Computed values

CoPdNi2 (space group I-4m2)
functional: PBEsol
conventional cell volume (8 atoms): 92.36 Å³

GeRuSi (space group F-43m)
functional: PBEsol
unit cell volume (Z = 4): 190.4 Å³
volume per atom: 15.86 Å³

MoRu5 (space group P-62m)
functional: AM05
unit cell volume (6 atoms): 81.51 Å³
volume per atom: 13.58 Å³

NiCuSb2 (space group P-3m1)
functional: AM05
volume of the unit cell: 72.21 Å³
number of atoms in the cell: 4
volume per atom: 18.05 Å³

Hf2N2S (space group Immm)
functional: r2SCAN
unit cell volume: 165.8 Å³
number of atoms in the cell: 10
volume per atom: 16.58 Å³

NbGeCSi (space group P3m1)
functional: PBE
unit cell volume (Z = 1): 66.89 Å³

La2NbSiN5 (space group Cc)
functional: r2SCAN
unit cell volume: 985.7 Å³
number of atoms in the cell: 72
volume per atom: 13.69 Å³

Na3PuSb2Te6 (space group C2/m)
functional: r²SCAN+rVV10
unit cell volume (24 atoms): 759.1 Å³

Ga3P2As (space group Imm2)
functional: PBE
unit-cell volume (Z = 2): 263.4 Å³

NaLiMn2S4 (space group Pmm2)
functional: SevenNet-l3i5 (machine-learned potential)
remark: not the ground state
unit cell volume (8 atoms): 142.4 Å³
volume per atom: 17.80 Å³

MgSnGe2Sb4 (space group Cm)
functional: MACE-MPA-0 (machine-learned potential)
volume of the conventional unit cell: 425.1 Å³
number of atoms in the cell: 16

In2GaN2As (space group P3m1)
functional: PBE+D3(BJ)
unit cell volume: 217.1 Å³
number of formula units Z: 2

Sr(OH)Cl·H2O (space group Cm)
functional: r²SCAN+rVV10
unit-cell volume (14 atoms): 200.2 Å³
volume per atom: 14.30 Å³

La5CoSb3 (space group P63/mcm)
functional: PBE
conventional cell volume (Z = 2): 541.4 Å³

CaF2-type cobalt disilicide
functional: PBE
conventional cell volume (Z = 4): 153.9 Å³
volume per atom: 12.82 Å³

MoRu3Si4 (space group R3)
functional: BEEF-vdW
conventional cell volume (hexagonal axes, Z = 3): 325.1 Å³

AcThP2 (space group R-3m)
functional: r2SCAN
cell volume (hexagonal axes, Z = 3): 335.6 Å³

Pt3ZnSb2 (space group Cmcm)
functional: HSE12+SOC
unit cell volume: 459.5 Å³
number of atoms in the cell: 24

Pt2Hf5N4 (space group R-3m)
functional: r2SCAN
cell volume V (hexagonal axes, Z = 3): 443.8 Å³

CoNi5Pt6 (space group Immm)
functional: r2SCAN
cell volume (24 atoms): 316.3 Å³

MoPt2 (space group I4/mmm)
functional: SevenNet-l3i5 (machine-learned potential)
remark: doubtful: it relaxed to a cell whose proportions differ from the given one's by over 8%
unit cell volume: 93.80 Å³
number of formula units Z: 2

Pd3CoPtNi7 (space group Pmm2)
functional: r2SCAN
remark: doubtful: the cell isn't fully relaxed
unit cell volume (Z = 1): 147.0 Å³

Nd3GaO6 (space group Cmc2_1)
functional: HSE06
conventional cell volume (Z = 4): 595.6 Å³
volume per atom: 14.89 Å³

Li2Sn3GeTe6 (space group C2/m)
functional: PBEsol
unit-cell volume: 649.0 Å³
number of formula units Z: 2
volume per atom: 27.04 Å³